First-principles data

orthorhombic Ba7Al4Si9 [Fmm2, No. 42]
functional: r2SCAN meta-GGA
energy above the hull (EAH): 2 meV per atom
E_coh per atom: 4.01 eV per atom
N(EF): 0.32 per eV per atom
unrenormalised electronic heat capacity coefficient: 14.8 mJ/(mol K²)
ρ: 3.90 g cm⁻³

Mg4Ag3In [P4/mmm]
functional: r2SCAN meta-GGA
energy above the hull (EAH): 10 meV per atom
E_coh per atom: 2.41 eV per atom
N(EF): 0.27 per eV per atom
unrenormalised electronic heat capacity coefficient: 5.04 mJ/(mol K²)
ρ: 5.84 g cm⁻³

orthorhombic HoMnB4 [Pbam, No. 55]
functional: r2SCAN meta-GGA
energy above the hull (EAH): 0.0 meV per atom
N(EF): 0.29 per eV per atom
unrenormalised electronic heat capacity coefficient: 4.14 mJ/(mol K²)
ρ: 7.62 g cm⁻³
net non-4f magnetic moment: 0.00 μB per formula unit

tetragonal La3Zn [P4/mmm, No. 123]
functional: r2SCAN meta-GGA
energy above the hull (EAH): 0.0 meV per atom
E_coh per atom: 3.51 eV per atom
N(EF): 0.78 per eV per atom
unrenormalised electronic heat capacity coefficient: 7.32 mJ/(mol K²)
ρ: 6.17 g cm⁻³

cubic La4AuIn12 [Im-3m, No. 229]
functional: r2SCAN meta-GGA
energy above the hull (EAH): 11 meV per atom
E_coh per atom: 3.41 eV per atom
N(EF): 0.43 per eV per atom
unrenormalised electronic heat capacity coefficient: 17.5 mJ/(mol K²)
ρ: 7.90 g cm⁻³
E_form (SOC): -0.599 eV per atom

tetragonal SrNiPtGe2 [I-4m2, No. 119]
functional: r2SCAN meta-GGA
energy above the hull (EAH): 52 meV per atom
E_coh per atom: 4.63 eV per atom
N(EF): 0.59 per eV per atom
unrenormalised electronic heat capacity coefficient: 7.00 mJ/(mol K²)
ρ: 8.53 g cm⁻³
E_form (SOC): -0.642 eV per atom

monoclinic Ca2La2RhPt2 [C2/m, No. 12]
functional: r2SCAN meta-GGA
energy above the hull (EAH): 90 meV per atom
E_coh per atom: 4.98 eV per atom
N(EF): 0.60 per eV per atom
unrenormalised electronic heat capacity coefficient: 9.94 mJ/(mol K²)
ρ: 7.25 g cm⁻³
E_form (SOC): -0.826 eV per atom

monoclinic K2PaNpS4 [P2/m, No. 10]
functional: r2SCAN+rVV10
energy above the hull (EAH): 33 meV per atom
E_coh per atom: 5.08 eV per atom
N(EF): 0.22 per eV per atom
unrenormalised electronic heat capacity coefficient: 4.08 mJ/(mol K²)
ρ: 5.32 g cm⁻³
E_form (SOC): -1.811 eV per atom